When Y$_6$CoBi$_2$ (P-62m, no. 189) is calculated with r2SCAN+rVV10, the states at the Fermi level per eV per atom of its element (Y 4d) is 0.64, the states at the Fermi level per eV per atom of its element (Co 3d) is 0.30, the states at the Fermi level per eV per atom of its element (Bi 6s) is 0.009 and the states at the Fermi level per eV per atom of its element (Bi 6p) is 0.064.